Simulation summary

In2BAl2Sb5 (space group Imm2, #44); PET-OMat-S (machine-learned potential); ΘD (elastic) 244.4 K
ordered TiTa0.5Nb1.5 (space group Cmmm, #65); hybrid DFT (HSE06); ΘD (elastic) 267.2 K
ZrZn5 (space group Cmmm); DFT (PBEsol); ΘD (elastic) 357.6 K
Al6N5Sb (space group R3, #146); vdW-DF2; ΘD (elastic) 631.9 K
AgLi3H4S4 (space group P2, #3); PET-OMat-S (machine-learned potential); ΘD (elastic) 232.2 K
Ca4MgS5 (calcium magnesium sulfide) (space group Immm, #71); DFT (PBEsol); ΘD (elastic) 472.4 K
Au8Zn2Al intermetallic (space group C2/m, #12); DFT (PBEsol); ΘD (elastic) 170.3 K
NbAuAl2 intermetallic (space group P4/mmm, #123); optB88-vdW; ΘD (elastic) 348.2 K
GaAl2As3 (gallium aluminum arsenide) (space group C222_1, #20); PET-OMat-S (machine-learned potential); ΘD (elastic) 360.0 K
CuAl3As2Se2 (space group P-4m2); DFT (PBEsol); ΘD (elastic) 332.5 K
Lu3In5 (space group Cmmm); hybrid DFT (HSE06); ΘD (elastic) 206.6 K
HfSc3Ir2 intermetallic (space group Fmm2, #42); hybrid DFT (HSE06); ΘD (elastic) 191.5 K
Rb2LiBi intermetallic (space group Cmcm, #63); DFT (PBEsol); ΘD (elastic) 124.5 K
SnMg2GeN4 (space group I-4, #82); DFT (PBEsol); ΘD (elastic) 537.7 K
CSi7 (space group Pmm2, #25); DFT (PBEsol); ΘD (elastic) 666.8 K
Ti5Mg3 intermetallic (space group Cmmm, #65); DFT (r2SCAN); ΘD (elastic) 401.8 K
Cu2SiS3 (space group Imm2, #44); HSEsol; ΘD (elastic) 398.7 K
TiRhCoGa intermetallic (space group F-43m, #216); DFT (PBEsol) (remark: not the ground state); ΘD (elastic) 366.1 K
Co2Sn3Pb (space group Fmm2); PET-OMat-S (machine-learned potential); ΘD (elastic) 264.3 K
WCuPtNi intermetallic (space group I-4m2, #119); DFT (PBEsol); ΘD (elastic) 309.0 K
Zn3Hg2S4Se (space group R3m, #160); DFT (PBEsol); ΘD (elastic) 235.0 K
Mg2AgGaTe4 (magnesium silver gallium telluride) (space group I-42m, #121); DFT (r2SCAN); ΘD (elastic) 187.5 K
AgTaCl6 (space group R-3); BEEF-vdW; ΘD (elastic) 138.8 K
AlCdGeN3 (space group P2_1, #4); SevenNet-l3i5 (machine-learned potential); ΘD (elastic) 527.5 K
CaAg2S2 (calcium silver sulfide) (space group P-3m1, #164); DFT (r2SCAN); ΘD (elastic) 289.4 K
ZnTaVO6 (zinc tantalum vanadium oxide) (space group P1, #1); hybrid DFT (HSE06); ΘD (elastic) 298.2 K
Ga2Al3Se8 (space group C2/m); DFT (PBEsol); ΘD (elastic) 288.1 K
Ca2Au3Ga intermetallic (space group Pmm2, #25); DFT (r2SCAN); ΘD (elastic) 179.1 K
rubidium dichloroiodide (space group R-3m, #166); DFT (LDA); ΘD (elastic) 152.6 K
LaIrPt (space group P-6m2); DFT (PBEsol); ΘD (elastic) 214.2 K
MgPb3Sn2Te6 (space group P3m1); DFT (PBEsol); ΘD (elastic) 198.6 K
Ga2B4N3P3 (space group C222, #21); PET-OMAD-S (machine-learned potential); ΘD (elastic) 737.4 K